Computed values

trigonal FeHf$_5$S$_6$ in P-31m | AM05 (remark: not the ground state) | magnetic moment per formula unit: 3.60 μB
monoclinic Cu$_2$Se$_4$SiSr in C2 | r2SCANh | net magnetisation per formula unit: 0.00 μB